compound & symmetry & method & result \\
\hline
Ba7 Se5 Te1 & #63 & r2SCAN+rVV10 & 4p orbital population per Se atom (occupied states) 5.4; mean energy of the filled selenium 4p states measured from the Fermi level -3.63 eV \\
Al1 Cu2 Fe1 & #123 & r²SCAN & d_NN(Cu–Cu) 2.56 Å; shortest Fe–Al distance 2.56 Å \\
TiNi12Zn3 & P4/mmm & r²SCAN & Ti-3d N(E_F) per eV per Ti atom 0.36; Ni-3d N(E_F) per eV per Ni atom 0.67; Zn-3d N(E_F) per eV per Zn atom 0.022 \\
N8 Sc3 Ti5 & #166 & r2SCAN with the coupling to phonons & γ (r2SCAN, with SOC correction if any) 20.52 mJ/(mol K²) \\